Q: What does r²SCAN+U give for BaFe2(P2O7)2 (space group P-1, No. 2)?
A: The rms displacement at 298 K (P, a) is 0.072 Å, the rms displacement at 298 K (P, b) is 0.069 Å, the rms displacement at 298 K (P, c) is 0.070 Å, the rms displacement at 298 K (O, a) is 0.094 Å, the rms displacement at 298 K (O, b) is 0.092 Å and the rms displacement at 298 K (O, c) is 0.091 Å.

Q: What does r²SCAN+rVV10 give for Ba6TeSe2S3 (space group C2/m)?
A: The rms displacement at 298 K (Se, a) is 0.107 Å, the rms displacement at 298 K (Se, b) is 0.106 Å, the rms displacement at 298 K (Se, c) is 0.107 Å, the rms displacement at 298 K (S, a) is 0.109 Å, the rms displacement at 298 K (S, b) is 0.107 Å and the rms displacement at 298 K (S, c) is 0.108 Å.

Q: What does r²SCAN+rVV10 give for Sn(SO4)2·2H2O (space group P21/c)?
A: The rms displacement at 298 K (Sn, a) is 0.089 Å, the rms displacement at 298 K (Sn, b) is 0.108 Å, the rms displacement at 298 K (Sn, c) is 0.087 Å, the rms displacement at 298 K (H, a) is 0.154 Å, the rms displacement at 298 K (H, b) is 0.173 Å and the rms displacement at 298 K (H, c) is 0.186 Å.

Task: estimate the r²SCAN+U+rVV10 result for Fe(N2H5)2(SO4)2 (space group P-1, No. 2).
Answer: rms displacement at 298 K (H, a) 0.189 Å, rms displacement at 298 K (H, b) 0.188 Å, rms displacement at 298 K (H, c) 0.195 Å, rms displacement at 298 K (S, a) 0.093 Å and rms displacement at 298 K (S, b) 0.103 Å

Q: What does r2SCAN give for trigonal KLiSO4?
A: The rms displacement at 298 K (K, c) is 0.131 Å, the rms displacement at 298 K (K, perpendicular to c) is 0.143 Å, the rms displacement at 298 K (Li, c) is 0.124 Å, the rms displacement at 298 K (Li, perpendicular to c) is 0.131 Å, the rms displacement at 298 K (S, c) is 0.100 Å and the rms displacement at 298 K (S, perpendicular to c) is 0.105 Å.

Task: estimate the r2SCAN result for YCuHfS4 (space group Imma, No. 74).
Answer: rms displacement at 298 K (Hf, a) 0.081 Å, rms displacement at 298 K (Hf, b) 0.092 Å, rms displacement at 298 K (Hf, c) 0.082 Å, rms displacement at 298 K (S, a) 0.085 Å, rms displacement at 298 K (S, b) 0.091 Å and rms displacement at 298 K (S, c) 0.087 Å

Q: What does r2SCAN give for Cd2GeP4 (space group Pnma, No. 62)?
A: The rms displacement at 298 K (P, a) is 0.096 Å, the rms displacement at 298 K (P, b) is 0.092 Å and the rms displacement at 298 K (P, c) is 0.094 Å.

Task: estimate the r2SCAN result for ZnAs2O4 (space group P42/mbc).
Answer: rms displacement at 298 K (Zn, c) 0.074 Å, rms displacement at 298 K (Zn, perpendicular to c) 0.116 Å, rms displacement at 298 K (As, c) 0.088 Å, rms displacement at 298 K (As, perpendicular to c) 0.099 Å, rms displacement at 298 K (O, c) 0.085 Å and rms displacement at 298 K (O, perpendicular to c) 0.122 Å

Task: estimate the r²SCAN+U result for Sr3CoIrO6 (space group C2/c, No. 15).
Answer: rms displacement at 298 K (Ir, a) 0.057 Å, rms displacement at 298 K (Ir, b) 0.059 Å, rms displacement at 298 K (Ir, c) 0.057 Å, rms displacement at 298 K (O, a) 0.093 Å, rms displacement at 298 K (O, b) 0.089 Å and rms displacement at 298 K (O, c) 0.084 Å

Task: estimate the r²SCAN+rVV10 result for 2H-InAs.
Answer: rms displacement at 298 K (In, c) 0.110 Å, rms displacement at 298 K (In, perpendicular to c) 0.113 Å, rms displacement at 298 K (As, c) 0.099 Å and rms displacement at 298 K (As, perpendicular to c) 0.105 Å

Task: estimate the r2SCAN result for Ca3TaN3 (space group Cmcm, No. 63).
Answer: rms displacement at 298 K (N, a) 0.082 Å, rms displacement at 298 K (N, b) 0.091 Å and rms displacement at 298 K (N, c) 0.099 Å

Q: What does r2SCAN give for Cu3NbTeSe3 (space group R3m, No. 160)?
A: The rms displacement at 298 K (Se, c) is 0.103 Å and the rms displacement at 298 K (Se, perpendicular to c) is 0.100 Å.

Q: What does r²SCAN+rVV10 give for Ca3MgSe4 (space group P4/mmm, No. 123)?
A: The rms displacement at 298 K (Ca, c) is 0.096 Å, the rms displacement at 298 K (Ca, perpendicular to c) is 0.092 Å, the rms displacement at 298 K (Mg, c) is 0.107 Å, the rms displacement at 298 K (Mg, perpendicular to c) is 0.182 Å, the rms displacement at 298 K (Se, c) is 0.091 Å and the rms displacement at 298 K (Se, perpendicular to c) is 0.097 Å.

Task: estimate the r²SCAN+rVV10 result for Hg3HfSe2Cl6 (space group P21/c).
Answer: rms displacement at 298 K (Se, a) 0.149 Å, rms displacement at 298 K (Se, b) 0.144 Å, rms displacement at 298 K (Se, c) 0.144 Å, rms displacement at 298 K (Cl, a) 0.163 Å, rms displacement at 298 K (Cl, b) 0.174 Å and rms displacement at 298 K (Cl, c) 0.164 Å

Task: estimate the r²SCAN+U+rVV10 result for LiCrBr4 (space group P2/m, No. 10).
Answer: rms displacement at 298 K (Br, a) 0.124 Å, rms displacement at 298 K (Br, b) 0.111 Å and rms displacement at 298 K (Br, c) 0.119 Å